DFT results

According to WC, CsLiMnTe2 (I-4m2) (remark: not the ground state) has a net moment per formula unit of 5.0 μB.
At the r2SCAN+rVV10 level, HgZnSn₂As₄ (I4̄, #82) shows a net moment per formula unit of 0.00 μB.